Computed values

Compound  Space group  Functional  Result
TaMnFe intermetallic  Amm2, No. 38  PBEsol  unit-cell volume 299.4 Å³; number of formula units Z 8
LaNiPtGa  R3m  PBEsol  unit cell volume (hexagonal axes, Z = 3) 230.1 Å³
titanium(IV) oxide  Fd3̄m, No. 227  PBE+D2  volume of the conventional unit cell (Z = 8) 587.9 Å³
Ga₄AlAs₅ (gallium aluminum arsenide)  Cm, No. 8  GFN1-xTB (tight binding)  volume of the conventional unit cell 470.9 Å³; number of formula units Z 2; volume per atom 23.55 Å³
Ca₂AuN (calcium gold nitride)  R3m, No. 160  PBEsol  volume of the unit cell (hexagonal axes, 12 atoms) 233.7 Å³; volume per atom 19.48 Å³
LiLaPt₂O₆ (lithium lanthanum platinum oxide)  Pmn2₁, No. 31  r2SCAN  volume of the unit cell 233.2 Å³; number of atoms in the cell 20; volume per atom 11.66 Å³
Ti2SiGe  Pmmm  PBE  unit cell volume (4 atoms) 61.84 Å³; volume per atom 15.46 Å³
ZrFe2CP  Cmcm  r2SCAN  volume of the conventional unit cell 242.2 Å³; number of formula units Z 4
Ti₃NbRu₄ intermetallic  P4/mmm, No. 123  r2SCAN+rVV10  volume of the unit cell 116.9 Å³; number of formula units Z 1; volume per atom 14.62 Å³
Zr2Sn  P63/mmc  HSE06  unit cell volume (Z = 2) 131.2 Å³
scacchite (manganese dichloride)  -  r2SCAN+rVV10  unit cell volume (hexagonal axes, Z = 3) 202.4 Å³
niobia  Cmmm, No. 65  PET-MAD-S 1.6 (machine-learned potential)  volume of the conventional unit cell (14 atoms) 193.2 Å³
LaPt₃ intermetallic  Pm3̄m, No. 221  OFR2  cell volume V (Z = 1) 73.16 Å³; volume per atom 18.29 Å³
high tridymite (silicon(IV) oxide)  -  non-SCC DFTB (tight binding)  unit-cell volume 194.6 Å³; number of atoms in the cell 12; volume per atom 16.21 Å³
PtAl₄Si (platinum aluminum silicide)  P4/mmm, No. 123  HSE12s  unit-cell volume (Z = 1) 104.0 Å³
germanium ditelluride  P4₁2₁2, No. 92  PET-MAD-S 1.6+D3(BJ) (machine-learned potential)  unit cell volume (12 atoms) 396.2 Å³
MgPdCuAu intermetallic  P4/nmm, No. 129  r2SCAN  unit cell volume (Z = 2) 120.6 Å³; volume per atom 15.07 Å³
ZrSnS₃ (zirconium tin sulfide)  Pnma, No. 62  r2SCAN+rVV10  unit cell volume 479.8 Å³; number of formula units Z 4; volume per atom 23.99 Å³
L10 PdFe  -  LDA  unit cell volume 25.50 Å³; number of atoms in the cell 2; volume per atom 12.75 Å³
Sn₃Ge(PO₄)₄  P2₁, No. 4  r2SCAN  unit cell volume 638.4 Å³; number of formula units Z 2
Ba₃ReN₄Br  Pnma, No. 62  r2SCAN+rVV10  volume of the unit cell 787.3 Å³; number of atoms in the cell 36; volume per atom 21.87 Å³
BeZnSi2As4  I-4  PBEsol  cell volume 319.7 Å³; number of formula units Z 2; volume per atom 19.98 Å³
C₁₂H₂₈N₄O₂P₂  P1̄, No. 2  r2SCAN+rVV10  cell volume V 406.1 Å³; number of formula units Z 1; volume per atom 8.460 Å³
calcium silicofluoride  R3̄, No. 148  r2SCAN  unit cell volume (hexagonal axes, Z = 3) 326.6 Å³